First-principles data

Calculations on rhombohedral AgAl4Ni2 in R-3m with EAM (force field) yield a volume per atom of 17.8 Å^3/atom.
With r2SCAN, we obtain for tetragonal FeSn3Sr in I4mm a G-modulus of 18.8 GPa, an E-modulus of 50.0 GPa, a negative ratio of transverse to axial strain of 0.33, a calculated density of 6.42 g/cc, a bulk modulus −V(∂P/∂V) of 49.5 GPa and a universal elastic anisotropy index of 0.15.
Calculations on orthorhombic F6Hg3O2Pu in Cmmm with r2SCAN+rVV10 yield an absolute local spin moment on Pu including SOC of 3.35 Bohr magnetons and a total spin magnetic moment with spin-orbit coupling of 3.86 μB per formula unit.
With r2SCAN+rVV10 with HSE06 band edges, we obtain for Fm-3m Ag(100) on C2/c Bi2Se3O10(110), fit 2 (remark: this method failed a lab check: a barrier's change between two metals on one substrate) an n-type SBH of 1.11 eV and a p-type SBH of 3.58 eV.
With r2SCAN + SOC, we obtain for Mg2Si2As3P in C2 an intrinsic thermopower at 900 K of -352 uV/K.
With PBEsol, we obtain for tetragonal FeIrNb2 in P4/mmm (constrained to the Hf2FeIr lattice) an average nearest-neighbor distance of 2.757 Å and an average Nb-site bond length (8 nearest neighbors) of 2.757 Å.
Calculations on cubic Mn5NiS8 in F-43m with r2SCAN + SOC yield a μ_orb of Ni (spins ∥ a) of 0.083 Bohr magnetons.
Calculations on Ca3SiO4Cl2 in P21/c with r2SCAN yield a bulk modulus −V(∂P/∂V) of 42.6 GPa.
With r2SCAN, we obtain for a random solid solution of Mn2.5Zr2.5Si3 in P6_3/mcm an E_form of -0.50 eV per atom.
With r2SCAN with HSE06 band edges, we obtain for P on Ga's site in GaAlP2 in I-42d a zero-phonon line (ZPL) for electron capture at q = +2 of 1.24 eV, a lattice relaxation energy for electron capture by the +2 charge state of 0.29 eV, an average phonon energy for electron capture in charge state +2 of 37 meV, a lower limit of the Huang-Rhys parameter for electron capture at q = +2 of 7.7, a classical barrier for electron capture by multiphonon emission at a center of charge +2 of 0.79 eV and an emission maximum assuming radiative electron capture by a center of charge +2 of 0.95 eV.
Calculations on monoclinic AuBa2Cu3P8 in C2 with PBEsol yield a volume per atom of 20.4 Å^3/atom.
With r2SCAN, we obtain for trigonal As2C2TiV3 in P3m1 a lightness (L*) of 78, a color coordinate a* of -1, a b* of 12 and a CIELAB chroma C* of 13.
With HSE06, we obtain for monoclinic CuF8K2 in C2/m a maximum absolute local magnetic moment on Cu (atomic-sphere integration) of 0.53 Bohr magnetons and a maximum absolute local magnetic moment on F (atomic-sphere integration) of 0.21 Bohr magnetons.
Calculations on tetragonal Ag4AuGa3Sr2 in P-4m2 with r2SCAN yield a ρλ along the worst axis of 25.1 ×10⁻¹⁶ Ω m².
With r2SCAN, we obtain for tetragonal sodium perruthenate in I4_1/a a magnetic moment of 0.00 μB per atom.
Calculations on tetragonal Au2Hg2Ra5Th in P4/mmm with PBEsol with the coupling to phonons yield an electronic specific heat coefficient γ of 38.07 mJ/(mol K²).
Calculations on triclinic C16H28N2NiO8 in P-1 with r2SCAN+rVV10 yield an average atomic basin volume of nitrogen from Bader analysis of 8.5 Å³, an average atomic basin volume of hydrogen from Bader analysis of 5.8 Å³, an average atomic basin volume of nickel from Bader analysis of 9.7 Å³, an average atomic basin volume of carbon from Bader analysis of 7.0 Å³ and an average atomic basin volume of oxygen from Bader analysis of 14.4 Å³.
Calculations on orthorhombic titanium nitride fluoride in Pmmn with r2SCAN+rVV10 yield a bulk interlayer spacing of 5.69 Å and a shortest distance between atoms in adjacent layers of 2.85 Å.
With r2SCAN+rVV10, we obtain for cubic Br12Ca3Cs4In in Im-3m an electron effective mass m* of 2.20 m_0.
With PBEsol, we obtain for tetragonal AlGaN2 in P4/mmm (P = 6 GPa) a wavenumber of the lowest-lying optical phonon at the Brillouin zone centre (negative if imaginary) of 231.6 cm-1.
With r2SCAN, we obtain for CuNbN2 in R-3m a compression modulus of 211 GPa.
With r2SCAN, we obtain for CeFeGe3 in I4mm a d ln μ/d ln V of the magnetic moment μ of 5.02 and a bulk modulus −V(∂P/∂V) of 68.9 GPa.
With GW (G0W0@r2SCAN), we obtain for Tl3ScF6 in Fm-3m a calculated energy band gap of 5.46 eV.
With r2SCAN with HSE06 band edges, we obtain for an Ag-on-Cu antisite defect (Ag_{Cu}) in tetragonal AgCu2S4Sb in I-42m (in the growth limit that most favours this defect) an energy of formation for net charge 0 with the electron chemical potential at the VBM of 0.05 eV.
With r2SCAN, we obtain for orthorhombic Ag3Au3Cu2 in Immm a stiffness matrix element C44 of 50.5 GPa, a stiffness matrix element C55 of 50.1 GPa and a stiffness matrix element C66 of 35.8 GPa.
Calculations on B2PAs in P-4m2 (at 16 GPa) with r2SCAN yield a volume per atom of 11.6 Å^3/atom.
Calculations on TiMnIrGe in F-43m with r2SCAN yield a single-crystal elastic constant C44 of 118.7 GPa, a polycrystalline Poisson's ratio ν (Hill average) of 0.288, a polycrystalline P-wave velocity of 5.878 km s⁻¹, an aggregate shear-wave velocity V_S of 3.206 km s⁻¹ and a Debye temperature from elastic constants of 449.4 K.
Calculations on a neutral Ba monovacancy (V_{Ba}) in monoclinic Ba2Cu5F14 in C2/c (Ba-rich limit) with r2SCAN yield a ΔE_f without atomic relaxation of 12.12 eV.
Calculations on a Sb-for-Si substitution (Sb_{Si}) (site 4 of 4) in monoclinic silicon(IV) oxide in C2 (5% Sb substitution) with r2SCAN yield a calculated largest gap near E_F of 3.150 eV and a calculated HOMO-LUMO energy gap ΔE_HL of 1.440 eV. Measurements on undoped SiO2 (phase not stated) find a band gap of 9.0 eV (indirect).
Calculations on monoclinic O7Se2VZn in P2_1/c with r2SCAN+U yield an average Zn Bader charge of 1.42 e, an average V Bader charge of 2.18 e, an average Se Bader charge of 2.11 e and an average O Bader charge of -1.12 e.
With r2SCAN, we obtain for Zr6GaC4 in Cmcm a ρλ along the worst axis of 52.4 ×10⁻¹⁶ Ω m² and a spin polarisation of the current of 17 %.
Calculations on tetragonal HfIn3Pd12 in P4/mmm with r2SCAN yield a ρλ along the worst axis of 30.5 ×10⁻¹⁶ Ω m².